Calculated properties

- silicon carbide (F$\bar{4}$3m, #216), Ge–vacancy pair moving on the Si sublattice, 3C, net charge 0, unpaired electrons: 2: r²SCAN E$_m$ (3D) 4.72 eV, highest saddle-point energy for solute jumps 4.38 eV